Ni2ZnGe (space group Fm-3m) by r2SCAN -> reflectance (450 nm) 48 %, reflectance (550 nm) 42 %, reflectance (633 nm) 36 %, reflectance (650 nm) 37 %
tetragonal AgSnSe₂ (space group P4/mmm) by r2SCAN -> reflectance (450 nm) 52 %, reflectance (550 nm) 38 %, reflectance (633 nm) 33 %, reflectance (650 nm) 30 %
tetragonal Ba₂Cr₂OSe₂F₂ (space group I4/mmm) by r2SCAN -> reflectance (450 nm) 19 %, reflectance (550 nm) 23 %, reflectance (633 nm) 22 %, reflectance (650 nm) 21 %
rhombohedral Ba₄La₃YTe₈ (space group R3̄m) by r2SCAN+rVV10 -> reflectance (450 nm) 21 %, reflectance (550 nm) 11 %, reflectance (633 nm) 9 %, reflectance (650 nm) 9 %
tetragonal ZrIr₄Zn₂Ga (space group P4/mmm) by r2SCAN -> reflectance (450 nm) 53 %, reflectance (550 nm) 49 %, reflectance (633 nm) 45 %, reflectance (650 nm) 45 %
tetragonal CeNi₂B₂C (space group I4/mmm) by r2SCAN -> reflectance (450 nm) 50 %, reflectance (550 nm) 57 %, reflectance (633 nm) 53 %, reflectance (650 nm) 52 %
Mg4AgIn5 (space group P4/mmm) by r2SCAN -> reflectance (450 nm) 82 %, reflectance (550 nm) 85 %, reflectance (633 nm) 81 %, reflectance (650 nm) 80 %
hexagonal Y₂IrSi₃ (space group P6₃/mmc) by r2SCAN -> reflectance (450 nm) 49 %, reflectance (550 nm) 46 %, reflectance (633 nm) 47 %, reflectance (650 nm) 48 %
monoclinic RhPdZn₄ (space group C2/m) by r2SCAN -> reflectance (450 nm) 51 %, reflectance (550 nm) 55 %, reflectance (633 nm) 60 %, reflectance (650 nm) 61 %
hexagonal ScTiCo (space group P6̄2m) by r2SCAN -> reflectance (450 nm) 58 %, reflectance (550 nm) 51 %, reflectance (633 nm) 49 %, reflectance (650 nm) 49 %
orthorhombic Cu₄Si (space group Imma) by r2SCAN -> reflectance (450 nm) 48 %, reflectance (550 nm) 58 %, reflectance (633 nm) 61 %, reflectance (650 nm) 62 %
orthorhombic Ba₂MgRh₂ (space group Immm) by r2SCAN -> reflectance (450 nm) 48 %, reflectance (550 nm) 45 %, reflectance (633 nm) 51 %, reflectance (650 nm) 52 %
Ti3GeC (space group Cmcm) by r2SCAN -> reflectance (450 nm) 47 %, reflectance (550 nm) 45 %, reflectance (633 nm) 47 %, reflectance (650 nm) 48 %
BaNiCuP2 (space group I-4m2) by r2SCAN -> reflectance (450 nm) 26 %, reflectance (550 nm) 29 %, reflectance (633 nm) 29 %, reflectance (650 nm) 32 %
orthorhombic BaLaPd₂Sn₄ (space group Amm2) by r2SCAN -> reflectance (450 nm) 45 %, reflectance (550 nm) 48 %, reflectance (633 nm) 47 %, reflectance (650 nm) 48 %
orthorhombic SnAs₂Te₄ (space group Cmcm) by r2SCAN+rVV10 -> reflectance (450 nm) 71 %, reflectance (550 nm) 71 %, reflectance (633 nm) 71 %, reflectance (650 nm) 71 %
tetragonal BaSr₂CaZn (space group P4/mmm) by r2SCAN -> reflectance (450 nm) 53 %, reflectance (550 nm) 52 %, reflectance (633 nm) 57 %, reflectance (650 nm) 59 %
tetragonal Ta₈Mo (space group I4/mmm) by r2SCAN -> reflectance (450 nm) 46 %, reflectance (550 nm) 43 %, reflectance (633 nm) 47 %, reflectance (650 nm) 50 %
hexagonal Ta₄Rh₃Pd₉ (space group P6̄m2) by r2SCAN -> reflectance (450 nm) 61 %, reflectance (550 nm) 60 %, reflectance (633 nm) 58 %, reflectance (650 nm) 58 %
orthorhombic MgTi (space group Cmme) by r2SCAN -> reflectance (450 nm) 65 %, reflectance (550 nm) 67 %, reflectance (633 nm) 62 %, reflectance (650 nm) 62 %
Sc4Rh2PdZn (space group R-3m) by r2SCAN -> reflectance (450 nm) 30 %, reflectance (550 nm) 42 %, reflectance (633 nm) 46 %, reflectance (650 nm) 47 %
monoclinic Ca₃Ir₄In₇ (space group C2/m) by r2SCAN -> reflectance (450 nm) 58 %, reflectance (550 nm) 57 %, reflectance (633 nm) 59 %, reflectance (650 nm) 60 %
orthorhombic CuAg₅Zn₂ (space group Amm2) by r2SCAN -> reflectance (450 nm) 70 %, reflectance (550 nm) 90 %, reflectance (633 nm) 92 %, reflectance (650 nm) 92 %
monoclinic V₃Ir₇ (space group C2/m) by r2SCAN -> reflectance (450 nm) 68 %, reflectance (550 nm) 66 %, reflectance (633 nm) 66 %, reflectance (650 nm) 66 %
monoclinic Ca₂Mg₃Pd₂ (space group C2/m) by r2SCAN -> reflectance (450 nm) 54 %, reflectance (550 nm) 70 %, reflectance (633 nm) 79 %, reflectance (650 nm) 80 %
orthorhombic Na₂PdBr₅ (space group Cmcm) by r2SCAN+rVV10 -> reflectance (450 nm) 16 %, reflectance (550 nm) 23 %, reflectance (633 nm) 32 %, reflectance (650 nm) 34 %
orthorhombic VP (space group Pnma) by r2SCAN -> reflectance (450 nm) 41 %, reflectance (550 nm) 46 %, reflectance (633 nm) 53 %, reflectance (650 nm) 55 %
tetragonal BaSr₂GeO (space group P4/mmm) by r2SCAN+rVV10 -> reflectance (450 nm) 37 %, reflectance (550 nm) 37 %, reflectance (633 nm) 36 %, reflectance (650 nm) 36 %
rhombohedral Sr₂Au₉Bi (space group R3̄m) by r2SCAN -> reflectance (450 nm) 57 %, reflectance (550 nm) 59 %, reflectance (633 nm) 64 %, reflectance (650 nm) 64 %
rhombohedral LaNi₂Zn (space group R3̄m) by r2SCAN -> reflectance (450 nm) 51 %, reflectance (550 nm) 59 %, reflectance (633 nm) 58 %, reflectance (650 nm) 58 %
orthorhombic Zn₅Al (space group Amm2) by r2SCAN -> reflectance (450 nm) 85 %, reflectance (550 nm) 83 %, reflectance (633 nm) 81 %, reflectance (650 nm) 81 %
Rh3Pd (space group P4/mmm) by r2SCAN -> reflectance (450 nm) 77 %, reflectance (550 nm) 80 %, reflectance (633 nm) 82 %, reflectance (650 nm) 82 %